Computed values

With r2SCAN+rVV10, we obtain for Rb₂NiF₆ (Fm3̄m, No. 225) a conventional cell volume (Z = 4) of 570.2 Å³. Calculations on Ca4MgZnP2As2 (Cm) with MACE-MPA-0 (machine-learned potential) yield a conventional cell volume of 476.8 Å³ and a number of atoms in the cell of 20. Calculations on ZnGa₂SiAsP₃ (Cm, No. 8) with MACE-MPA-0 (machine-learned potential) yield a conventional cell volume (Z = 2) of 333.5 Å³. With MACE-MPA-0 (machine-learned potential), we obtain for CsRbLi₂Cd₂Te₄ (C222, No. 21) a conventional cell volume of 701.2 Å³ and a number of atoms in the cell of 20. Calculations on K₂BeO₂ (P2₁/c, No. 14) with GGA-PBEsol yield a conventional cell volume (Z = 4) of 316.1 Å³. With GFN1-xTB (tight binding), we obtain for GeC₅Si₂ (Cm, No. 8) a conventional cell volume (16 atoms) of 158.3 Å³. Calculations on Mg3SnO (Pm-3m) with vdW-DF2 yield a conventional cell volume (Z = 1) of 86.83 Å³ and a volume per atom of 17.37 Å³. Calculations on MgNiO₂ (P4/mmm, No. 123) with r²SCAN yield a conventional cell volume (Z = 1) of 36.44 Å³. Calculations on Mn₂CoSn₃ (Cmmm, No. 65) with LDA yield a conventional cell volume of 203.4 Å³ and a number of formula units Z of 2. Calculations on PbMgSSe (C2/m, No. 12) with r²SCAN yield a conventional cell volume (16 atoms) of 375.2 Å³ and a volume per atom of 23.45 Å³. With r²SCAN, we obtain for K₃Y₃RhO₈ (R3̄m, No. 166) a conventional cell volume (hexagonal axes, Z = 3) of 725.4 Å³. With HSE06+D3(BJ), we obtain for ZrMoS4 (Pm) a conventional cell volume (Z = 1) of 110.9 Å³.